Computed values

cubic perovskite YAlO3 (No. 221); GGA-PBEsol; unit cell volume 49.65 Å³; number of formula units Z 1; volume per atom 9.931 Å³
PbBi (No. 187); LAK; cell volume (2 atoms) 69.76 Å³; volume per atom 34.88 Å³